According to DFT-r2SCAN, Mg6Ir11B5 in Pmm2 has an energy above the convex hull of 3 meV/atom, a cohesive energy of the solid of 5.93 eV per atom, a density of states at the Fermi level of 0.25 per eV per atom, a Sommerfeld parameter γ from the bare DOS at EF of 12.8 mJ/(mol K²), a density of 13.47 g/cm3 and a formation energy with SOC of -0.478 eV per atom.